Simulation summary

Hf₃Fe₈Ge [R3m]
functional: r2SCAN+SOC
magnetic anisotropy energy: -0.033 meV per magnetic atom
spin magnetisation: 1.10 T